crystal; symmetry; system; theory; remark; result
monoclinic C2H3CdCl2N3S; P21/c, #14; -; r2SCAN+rVV10; -; "mean Bader basin volume (Cd) 15.6 Å³; mean Bader basin volume (C) 8.2 Å³; mean Bader basin volume (N) 14.0 Å³; mean Bader basin volume (H) 4.2 Å³; mean Bader basin volume (S) 22.8 Å³; mean Bader basin volume (Cl) 30.5 Å³"
tetragonal cadmium manganese indium sulfide CdMnIn4S8; P-4, #81; -; r2SCAN+rVV10; -; volume 25.0 Å³ per atom
tetragonal Mg2TeS; I-42d, #122; -; DFT (r2SCAN); -; "band gap's slope at 300 K (by vibrations at a fixed lattice) -1.10 meV/K; band gap's zero point shift (by vibrations at a fixed lattice) -204 meV; band gap's shift at 300 K (by vibrations at a fixed lattice) -435 meV"
tetragonal Hf-Zr-Cu compound HfZr3Cu2; P4mm, #99; -; DFT (r2SCAN); -; "reflectance (450 nm) 63 %; reflectance (550 nm) 55 %; reflectance (633 nm) 55 %; reflectance (650 nm) 55 %"
ferroelectric orthorhombic HfO2; -; Mg_Hf center; DD-RSH-CAM; -; "transition level above valence band (+2/+1) 0.58 eV; transition level below conduction band (+2/+1) 6.61 eV; transition level above valence band (+1/0) 1.75 eV; transition level below conduction band (+1/0) 5.44 eV; transition level above valence band (0/-2) 2.10 eV; transition level below conduction band (0/-2) 5.09 eV"
monoclinic Ge4SeTe3; Cm, #8; -; hybrid DFT (HSE06); -; "lattice constant a 7.597 Å; lattice constant b 4.121 Å; lattice constant c 13.84 Å; density 5.919 g/cm³; mean distance to the nearest neighbour 2.739 Å; β of the conventional cell 103.0 °"
tetragonal Hf3GeO8; I-42m, #121; -; r2SCAN+rVV10; -; "largest acousto-optic figure of merit for longitudinal sound 0.66 10⁻¹⁵ s³/kg; largest Brillouin figure n⁷p²/ρv 7.9 10⁻⁹ m² s/kg; change of the mean refractive index with pressure -0.14 10⁻³ per GPa; largest stress-optic coefficient 3.69 per TPa"
Mn3CoSi4; R3; -; OFR2; -; volume 11.0 Å³ per atom
tetragonal Mn-Pt-Ga compound Mn2PtGa; P4/mmm, #123; -; DFT (r2SCAN); -; "electrons per atom (filled shells, Mn 3d) 5.6; band centre from the Fermi level (filled shells, Mn 3d) -3.16 eV; electrons per atom (filled shells, Pt 5d) 9.0; band centre from the Fermi level (filled shells, Pt 5d) -3.91 eV; electrons per atom (filled shells, Ga 4s) 1.3; band centre from the Fermi level (filled shells, Ga 4s) -7.12 eV"
P42/mnm RuO2(110) on I41/amd YPO4(110); -; -; r2SCAN+rVV10; this method failed a lab check: work of separation; work of separation 0.94 J/m²
rhombohedral lead tin sulfide PbSnS2; R-3m, #166; +0.5% biaxial strain parallel to (0001); DFT (r2SCAN); -; strain normal to the (0001) plane -0.539 %
rhombohedral La-Ni-Ru compound La2Ni3Ru; R-3m, #166; -; DFT (r2SCAN); -; "states at the Fermi level per eV per atom of its element (La 5d) 0.43; states at the Fermi level per eV per atom of its element (La 4f) 0.056; states at the Fermi level per eV per atom of its element (Ni 3d) 0.55; states at the Fermi level per eV per atom of its element (Ru 4d) 0.63"